DFT results

Within HSE06 + spin-orbit coupling, the ZnCdSe (Zn fraction 0.25)/ZnSTe (Te fraction 0.8125) interface, coherently strained to (001)-oriented ZnTe is found to have an electron barrier from the first layer into the second of 0.988 eV, a hole barrier from the first layer into the second of -0.674 eV, a theoretical first layer's gap of 1.469 eV and a theoretical second layer's gap of 1.783 eV.
the GaAsSb (Sb fraction 0.5)/GaAsSb (Sb fraction 0.1875) interface, coherently strained to (001)-oriented GaAs0.75Sb0.25 was studied in HSE06 + spin-orbit coupling, where its electron barrier from the first layer into the second equals -0.235 eV, its hole barrier from the first layer into the second equals 0.289 eV, its theoretical first layer's gap equals 0.820 eV and its theoretical second layer's gap equals 0.874 eV.
the In0.875Ga0.125As0.875P0.125/In0.625Al0.375As0.75P0.25 interface, coherently strained to (001)-oriented InP was studied in HSE06 + spin-orbit coupling, where its electron barrier from the first layer into the second equals 0.560 eV, its hole barrier from the first layer into the second equals 0.324 eV, its theoretical first layer's gap equals 0.485 eV and its theoretical second layer's gap equals 1.369 eV.
the ZnCdS (Zn fraction 0.5)/Ge interface, coherently strained to (110)-oriented In0.625Ga0.375P was studied in HSE06 + spin-orbit coupling (remark: this method failed a lab check: barrier for electrons), where its electron barrier from the first layer into the second equals 0.104 eV.
Within a dielectric-dependent hybrid + spin-orbit coupling, the β-(Al0.375Ga0.625)2O3/β-Ga2O3 interface, coherently strained to (001)-oriented β-Al0.5In0.25Ga1.25O3 is found to have an electron barrier from the first layer into the second of -0.619 eV, a theoretical first layer's gap of 5.611 eV and a theoretical second layer's gap of 4.972 eV.
the SrHf0.5Ti0.5O3/LaScO3 interface, coherently strained to (001)-oriented SrHf0.5Ti0.5O3 was studied in a dielectric-dependent hybrid + spin-orbit coupling (remark: this method failed a lab check: barrier for electrons), where its electron barrier from the first layer into the second equals 1.662 eV.
Within a dielectric-dependent hybrid + spin-orbit coupling, β-Al0.75Ga1.25O3/β-AlIn0.25Ga0.75O3 on β-Al0.75Ga1.25O3(−201) is found to have an electron barrier from the first layer into the second of 0.00950 eV, a theoretical first layer's gap of 5.95 eV and a theoretical second layer's gap of 5.83 eV.
the AlGaN (Al fraction 0.4375)/AlN interface, coherently strained to (0001)-oriented Al0.625Ga0.375N was studied in HSE06 + spin-orbit coupling, where its electron barrier from the first layer into the second equals 0.877 eV, its theoretical first layer's gap equals 4.214 eV and its theoretical second layer's gap equals 5.426 eV.